DFT results

Within DFT (r2SCAN), CaSr4F10 (I4/m) is found to have a one-dimensional r.m.s. amplitude of vibration of strontium atoms at 298 K of 0.081 angstrom, a one-dimensional r.m.s. amplitude of vibration of calcium atoms at 298 K of 0.086 angstrom and a one-dimensional r.m.s. amplitude of vibration of fluorine atoms at 298 K of 0.100 angstrom.
Ra2PbO4 (I4/mmm) was studied in DFT (r2SCAN), where its one-dimensional r.m.s. amplitude of vibration of radium atoms at 298 K equals 0.091 angstrom, its one-dimensional r.m.s. amplitude of vibration of lead atoms at 298 K equals 0.065 angstrom and its one-dimensional r.m.s. amplitude of vibration of oxygen atoms at 298 K equals 0.118 angstrom.
Within r2SCAN+rVV10, Sb2Se (P-3m1) is found to have a one-dimensional r.m.s. amplitude of vibration of antimony atoms at 298 K of 0.122 angstrom and a one-dimensional r.m.s. amplitude of vibration of selenium atoms at 298 K of 0.120 angstrom.
Within r2SCAN+rVV10, pyrophyllite dehydroxylate (Al2Si4O11) is found to have a one-dimensional r.m.s. amplitude of vibration of aluminum atoms at 298 K of 0.074 angstrom, a one-dimensional r.m.s. amplitude of vibration of silicon atoms at 298 K of 0.071 angstrom and a one-dimensional r.m.s. amplitude of vibration of oxygen atoms at 298 K of 0.098 angstrom.
Within DFT (r2SCAN), RbBe2PH2 (Cmcm) is found to have a one-dimensional r.m.s. amplitude of vibration of rubidium atoms at 298 K of 0.147 angstrom, a one-dimensional r.m.s. amplitude of vibration of beryllium atoms at 298 K of 0.118 angstrom, a one-dimensional r.m.s. amplitude of vibration of phosphorus atoms at 298 K of 0.114 angstrom and a one-dimensional r.m.s. amplitude of vibration of hydrogen atoms at 298 K of 0.171 angstrom.
indium disilicate (C2/m) was studied in DFT (r2SCAN), where its one-dimensional r.m.s. amplitude of vibration of indium atoms at 298 K equals 0.065 angstrom, its one-dimensional r.m.s. amplitude of vibration of silicon atoms at 298 K equals 0.061 angstrom and its one-dimensional r.m.s. amplitude of vibration of oxygen atoms at 298 K equals 0.086 angstrom.
Within DFT (r2SCAN), GaDy3O6 (Cmc2_1) is found to have a one-dimensional r.m.s. amplitude of vibration of dysprosium atoms at 298 K of 0.063 angstrom, a one-dimensional r.m.s. amplitude of vibration of gallium atoms at 298 K of 0.066 angstrom and a one-dimensional r.m.s. amplitude of vibration of oxygen atoms at 298 K of 0.075 angstrom.
Within r2SCAN+U, Mn3CoO8 (P6_3mc) is found to have a one-dimensional r.m.s. amplitude of vibration of cobalt atoms at 298 K of 0.053 angstrom, a one-dimensional r.m.s. amplitude of vibration of manganese atoms at 298 K of 0.055 angstrom and a one-dimensional r.m.s. amplitude of vibration of oxygen atoms at 298 K of 0.066 angstrom.
BaIn2 (Imma) was studied in DFT (r2SCAN), where its one-dimensional r.m.s. amplitude of vibration of barium atoms at 298 K equals 0.116 angstrom and its one-dimensional r.m.s. amplitude of vibration of indium atoms at 298 K equals 0.110 angstrom.
Within r2SCAN+rVV10, MgBa2S3 (Pnma) is found to have a one-dimensional r.m.s. amplitude of vibration of barium atoms at 298 K of 0.098 angstrom, a one-dimensional r.m.s. amplitude of vibration of magnesium atoms at 298 K of 0.099 angstrom and a one-dimensional r.m.s. amplitude of vibration of sulfur atoms at 298 K of 0.100 angstrom.
silver orthosilicate (P4_2/n) was studied in DFT (r2SCAN), where its one-dimensional r.m.s. amplitude of vibration of silver atoms at 298 K equals 0.139 angstrom, its one-dimensional r.m.s. amplitude of vibration of silicon atoms at 298 K equals 0.104 angstrom and its one-dimensional r.m.s. amplitude of vibration of oxygen atoms at 298 K equals 0.123 angstrom.
Within DFT (r2SCAN), CuTi5Sb3 (P6_3/mcm) is found to have a one-dimensional r.m.s. amplitude of vibration of titanium atoms at 298 K of 0.074 angstrom, a one-dimensional r.m.s. amplitude of vibration of copper atoms at 298 K of 0.092 angstrom and a one-dimensional r.m.s. amplitude of vibration of antimony atoms at 298 K of 0.069 angstrom.